Formula	Space group	Method	Lowest principal piezoelectric d coefficient (E ∥ polar axis) [pC/N]	max. thickness-shear k² [%]	max. clamped-film piezoelectric constant e31,f [C/m2]	Maximum energy harvesting figure of merit e31,f²/ε [GPa]
Na6Be3(BO3)4	R3c	r²SCAN	0.0	0.6	0.12	0.3